{"compound": "perovskite CaSnO3(001)/C-type Pr2O3(110) heterojunction", "method": "r2SCAN+rVV10 with HSE06 band edges", "remark": "4f levels left out", "VBO (CaSnO3 relative to Pr2O3) [eV]": -0.44, "CBO (CaSnO3 relative to Pr2O3) [eV]": -1.28}
{"compound": "Au3Cu", "space_group": "Pm-3m, cubic", "system": "ε_biax = +2% in the (111) plane, all other strains zero", "method": "DFT (r2SCAN)", "⟨dNN⟩ [Å]": 2.857, "minimum first-shell coordination distance d_min of Cu [Å]": 2.857, "first-shell Cu bond distance (max.) [Å]": 2.895}
{"compound": "Li2Sr3CaY2Mg10N12", "space_group": "P3m1", "method": "DD-RSH-CAM with spin-orbit coupling", "computed VBM–CBM gap [eV]": 2.06}
{"compound": "La2Co2SnSi", "space_group": "P4mm", "method": "DFT (r2SCAN)", "avg. Bader vol. (La) [Å3]": 25.2, "avg. Bader vol. (Co) [Å3]": 15.2, "avg. Bader vol. (Sn) [Å3]": 29.4, "avg. Bader vol. (Si) [Å3]": 24.6}
{"compound": "GaAlAsP", "space_group": "R3m", "method": "DFT (r2SCAN)", "elastic modulus (E) [GPa]": 125}
{"compound": "Nb3CrGa2C2", "space_group": "P3m1, trigonal", "method": "r2SCAN + spin-orbit coupling", "MAE per unit volume [MJ/m³]": -0.27, "magnetocrystalline anisotropy (MCA) [meV per magnetic atom]": -0.19, "spin magnetisation [T]": 0.23}
{"compound": "UPTe", "space_group": "I4/mmm", "method": "DFT (r2SCAN)", "avg. Bader vol. (U) [Å3]": 20.1, "avg. Bader vol. (P) [Å3]": 20.5, "avg. Bader vol. (Te) [Å3]": 32.6}
{"compound": "In2WO6", "space_group": "P2_12_12_1, orthorhombic", "method": "hybrid DFT (HSE06)", "computed VBM–CBM gap [eV]": 4.21}
{"compound": "Sr2LaPaP4", "space_group": "P2/m, monoclinic", "method": "r2SCAN+rVV10 shifted to the HSE06 gap", "computed energy difference ΔE (absorption onset minus band gap) [eV]": 0.28, "E_onset (direct absorption, α = 10/μm) [eV]": 1.52, "α_direct at λ = 589 nm [per μm]": 33, "ideal solar cell efficiency for a 0.5 μm thick absorber with direct absorption only [%]": 19.5}
{"compound": "CaNi4Al8", "space_group": "I4/mmm, tetragonal", "method": "DFT (r2SCAN)", "heat of formation [eV/atom]": -0.55}
{"compound": "Nb2W", "space_group": "I4/mmm, tetragonal", "method": "DFT (r2SCAN)", "niobium 4d density of states at the Fermi energy per eV per niobium atom": 0.84, "tungsten 5d density of states at the Fermi energy per eV per tungsten atom": 0.84}
{"compound": "chalcopyrite AgGaTe2(101)/tetragonal AgInSe2(101) heterojunction, coincidence cell 2", "method": "r2SCAN+rVV10 with HSE06 band edges", "remark": "not checked against measurements", "VBO (AgGaTe2 relative to AgInSe2) [eV]": 0.59, "CBO (AgGaTe2 relative to AgInSe2) [eV]": 0.77}
{"compound": "ScZrAs", "space_group": "P4/nmm, tetragonal", "method": "DFT (r2SCAN)", "lightness (L*)": 69, "a*": 3, "b* value": -4, "CIELAB chroma C*": 5}
{"compound": "N3Cl", "space_group": "Cmc2_1, orthorhombic", "method": "vdW-DF", "remark": "doubtful", "reciprocal of the direction-averaged inverse hole effective mass [m_e]": 6.668}
{"compound": "Ba3Pt2Bi4", "space_group": "C2/m", "method": "r2SCAN+rVV10", "C46 [GPa]": 2.9}
{"compound": "Sr3LaMn2Ti2O12", "space_group": "P1, triclinic", "method": "r2SCAN+U", "linear pressure coefficient of Eg [meV/GPa]": -17.6, "computed bandgap volume deformation potential αV [eV]": 3.10, "computed change in the smallest direct energy gap per unit volumetric strain [eV]": 3.10, "d ln M/d ln V": 0.32, "bulk modulus B [GPa]": 176}